| crystal | space group | functional | ΔH_f [eV/atom] |
|---|---|---|---|
| Al2W | Cmcm | r2SCAN | -0.1 |